{"formula": "Bi2 Ca4 Sn1", "sg": "C2/m", "xc": "HSE06", "theoretical energy gap including spin-orbit interaction [eV]": 0.07}